Ca2Ga2Se2S3 [P-3m1] was studied in evGW0 from r2SCAN, where its minimum direct band gap (evGW0) equals 2.73 eV.